Li2TlPO4 (I-42m), -1% uniaxial strain along [100] | DFT (PBEsol) | lowest optical-branch frequency at the BZ center (negative for an imaginary mode): 66.38 cm⁻¹
RbKZn2P2 (P-3m1) | PET-OMat-S (machine-learned potential) | lowest optical-branch frequency at the BZ center (negative for an imaginary mode): 52.66 cm⁻¹ | average κL at 300 K: 3.279 W m⁻¹ K⁻¹ | κL perpendicular to c at 300 K: 4.385 W m⁻¹ K⁻¹ | c-axis component of the lattice thermal conductivity tensor at 300 K: 1.067 W m⁻¹ K⁻¹ | Tr(κL)/3 at 300 K with zero isotopic mass variance: 3.374 W m⁻¹ K⁻¹
Ga2Pt2ScMg (No. 164) | DFT (PBEsol) | lowest optical-branch frequency at the BZ center (negative for an imaginary mode): 24.90 cm⁻¹
brownmillerite-type In2Sr2O5, +2% [001] uniaxial strain, lateral dimensions fixed | r2SCAN meta-GGA | lowest optical-branch frequency at the BZ center (negative for an imaginary mode): 67.37 cm⁻¹ | mean high-frequency relative permittivity: 3.877 | directionally averaged long-wavelength refractive index: 1.969
NiSrSi (No. 129) | DFT (PBEsol) | lowest optical-branch frequency at the BZ center (negative for an imaginary mode): 86.50 cm⁻¹
ScGe2 (No. 63) | DFT-LDA | lowest optical-branch frequency at the BZ center (negative for an imaginary mode): 89.70 cm⁻¹
ScSnTe (P4/nmm), +1% biaxial strain in the (001) plane | DFT (PBEsol) | lowest optical-branch frequency at the BZ center (negative for an imaginary mode): 44.23 cm⁻¹
WNb10 (No. 12) | DFT (PBEsol) | lowest optical-branch frequency at the BZ center (negative for an imaginary mode): 110.5 cm⁻¹